Calculated properties

Task: estimate the r²SCAN result for GaRhS3 [Pnma].
Answer: mean phonon frequency (Ga) 184 cm-1, mean phonon frequency (Rh) 200 cm-1 and mean phonon frequency (S) 287 cm-1

Task: estimate the r²SCAN result for RbLi₂Ga₂(BO₃)₃ [P2/c].
Answer: mean phonon frequency (Rb) 74 cm-1, mean phonon frequency (Li) 461 cm-1, mean phonon frequency (Ga) 247 cm-1, mean phonon frequency (B) 900 cm-1 and mean phonon frequency (O) 507 cm-1

Task: estimate the r²SCAN result for arsenopyrite-type FeSbS.
Answer: mean phonon frequency (Fe) 271 cm-1, mean phonon frequency (Sb) 150 cm-1 and mean phonon frequency (S) 324 cm-1

Task: estimate the r²SCAN result for Cu₂CdSnSeS₃ [Cm].
Answer: mean phonon frequency (Cu) 109 cm-1, mean phonon frequency (Cd) 97 cm-1, mean phonon frequency (Sn) 140 cm-1, mean phonon frequency (Se) 153 cm-1 and mean phonon frequency (S) 256 cm-1

Task: estimate the r2SCAN+U+rVV10 result for CdCl2-type nickel chloride [R3̄m].
Answer: mean phonon frequency (Ni) 178 cm-1 and mean phonon frequency (Cl) 206 cm-1

Task: estimate the r2SCAN+rVV10 result for WMo₃Te₂Se₂S₄ [P3m1].
Answer: mean phonon frequency 230 cm-1, Debye temperature of the mean phonon frequency 442 K, widest phonon gap 13 cm-1, zero point energy 42.8 meV/atom and isochoric specific heat at 298 K 0.263 J/(g K)

Task: estimate the r²SCAN result for BaMgGe [P4/nmm].
Answer: mean phonon frequency 138 cm-1, Debye temperature of the mean phonon frequency 264 K, widest phonon gap 28 cm-1, zero point energy 25.6 meV/atom and isochoric specific heat at 298 K 0.306 J/(g K)

Q: What does r²SCAN give for α-PbO2-type germanium dioxide?
A: The mean phonon frequency (Ge) is 287 cm-1 and the mean phonon frequency (O) is 541 cm-1.

Task: estimate the r²SCAN result for Ca₂MgSe₃ [Immm].
Answer: mean phonon frequency (Ca) 182 cm-1, mean phonon frequency (Mg) 164 cm-1 and mean phonon frequency (Se) 128 cm-1

Task: estimate the r²SCAN result for alpha-manganese sulfide [Fm3̄m].
Answer: mean phonon frequency (Mn) 130 cm-1 and mean phonon frequency (S) 219 cm-1

Task: estimate the r2SCAN+U result for Sc₄V₂O₉ [P3̄c1].
Answer: mean phonon frequency (Sc) 280 cm-1, mean phonon frequency (V) 280 cm-1 and mean phonon frequency (O) 415 cm-1

Q: What does r²SCAN give for copper(III) oxide [Ia3̄]?
A: The mean phonon frequency (Cu) is 237 cm-1 and the mean phonon frequency (O) is 410 cm-1.